Co21B6Sb2 [Fm-3m, cubic] / r2SCAN meta-GGA / average QTAIM charge of Co 0.10 e / average QTAIM charge of B -0.47 e / average QTAIM charge of Sb 0.40 e
(11-21) Zr3O surface [P6322, hexagonal], top layer a half layer of O, then 3 Zr / r2SCAN meta-GGA / mean surface energy γ 1.77 J m-2 / average isotropic surface stress (positive = tensile) 1.9 N/m
In3AuY3Ge2 [P-62m, hexagonal] / r2SCAN meta-GGA / Y 4d projected DOS at the Fermi level (states/eV per Y atom) 0.85 / Au 5d projected DOS at the Fermi level (states/eV per Au atom) 0.22 / In 5s projected DOS at the Fermi level (states/eV per In atom) 0.11 / In 5p projected DOS at the Fermi level (states/eV per In atom) 0.31 / Ge 4s projected DOS at the Fermi level (states/eV per Ge atom) 0.049 / Ge 4p projected DOS at the Fermi level (states/eV per Ge atom) 0.31
GaCo3Zr4 [P4/mmm, tetragonal] / DFT-LDA (remark: doubtful: it includes the strain energy of another functional's geometry) / enthalpy of formation -0.36 eV per atom
Al5GaFe4 [Pmmm, orthorhombic] / r2SCAN meta-GGA / enthalpy of formation -0.14 eV per atom
In2Mg3La [Immm, orthorhombic] / r2SCAN meta-GGA / lightness (L*) 85 / color coordinate a* -3 / CIELAB b* 4 / chroma in the CIE L*a*b* colour space 5
indium(III) telluride (In2Te3) [R-3c, rhombohedral] / DFT (PBEsol) / enthalpy of formation -0.20 eV per atom [lab value: In2Te3 (F-43m): formation enthalpy = -0.397 eV/atom (298 K)]
GaCuSr2O3S [P4/nmm, tetragonal] / GW (G0W0@r2SCAN) / spectral weight of the quasiparticle peak at the VBM 0.74 / QP weight at the CBM 0.82
Hf2GeAs3 [P-4m2, tetragonal] / HSE06 hybrid DFT (remark: doubtful: it includes the strain energy of another functional's geometry) / enthalpy of formation -0.82 eV per atom
La4O [Pm-3m, cubic] / r2SCAN meta-GGA / lattice parameter a 5.199 Å / ρ 6.755 g cm⁻³ / mean nearest-neighbor separation 2.815 Å / avg. distance from La to its 2 NNs 2.869 Å
Sc3Cu5 [P-62m] / r2SCAN meta-GGA / net magnetic moment μ 0.00 μB/atom
MnTl3Sb2Se6 [C2/m, monoclinic] / r2SCAN+rVV10 / average Bader volume per Tl atom 28.6 Å³ / average Bader volume per Mn atom 12.6 Å³ / average Bader volume per Sb atom 21.9 Å³ / average Bader volume per Se atom 29.1 Å³
Zn3Al [C2/m] / r2SCAN meta-GGA / ε″ (interband, 3 eV) 14 / ε″ (interband, 5 eV) 1.6
AlCdBO4 [I-4, tetragonal] / r2SCAN meta-GGA / hole effective mass mh* in the (001) plane 4.3 m₀ / mh* along c 3.3 m₀
YBiO4 [P2/c] / r2SCAN+SOC / energy separation of the spin-split valence bands 0.00 meV / linear spin-splitting coefficient for holes 0.00 eV Å / spin-orbit-induced spin splitting in the conduction band 0.00 meV / conduction band spin splitting parameter αc 0.00 eV Å
C3H4BN2Cl3 [P-1, triclinic] / r2SCAN+rVV10 / G-modulus 7.4 GPa / elastic modulus 18.9 GPa / Poisson's ratio 0.28 / ρ 1.81 g cm⁻³ / inverse volume compressibility 13.5 GPa / elastic anisotropy (universal index) 2.6